Calculated properties

## HfNNbZr₂ (P4/mmm)
r2SCAN results
spectral width of the hyperbolic regime: 0.00 eV
mean imaginary dielectric constant ε₂ due to interband transitions at wavelengths of 800 to 2500 nm: 36

## La2TeI2 (R-3m)
r2SCAN+rVV10 results
spectral width of the hyperbolic regime: 0.95 eV
mean imaginary dielectric constant ε₂ due to interband transitions at wavelengths of 800 to 2500 nm: 3.9

## Ca₂Mg₂Sr (P4/mbm)
r2SCAN results
spectral width of the hyperbolic regime: 0.00 eV
mean imaginary dielectric constant ε₂ due to interband transitions at wavelengths of 800 to 2500 nm: 32

## NiPt₂V (Pmmn)
r2SCAN results
spectral width of the hyperbolic regime: 0.00 eV
mean imaginary dielectric constant ε₂ due to interband transitions at wavelengths of 800 to 2500 nm: 52

## Y2CoC (Immm)
r2SCAN+rVV10 results
spectral width of the hyperbolic regime: 0.15 eV
mean imaginary dielectric constant ε₂ due to interband transitions at wavelengths of 800 to 2500 nm: 23

## Ge₄La₂PdZn₃ (P-4m2)
r2SCAN results
spectral width of the hyperbolic regime: 0.00 eV
mean imaginary dielectric constant ε₂ due to interband transitions at wavelengths of 800 to 2500 nm: 35

## Al₄PtSr (Cmcm)
r2SCAN results
spectral width of the hyperbolic regime: 0.00 eV
mean imaginary dielectric constant ε₂ due to interband transitions at wavelengths of 800 to 2500 nm: 41

## AgBPt₃ (C2/m)
r2SCAN results
spectral width of the hyperbolic regime: 0.00 eV
mean imaginary dielectric constant ε₂ due to interband transitions at wavelengths of 800 to 2500 nm: 40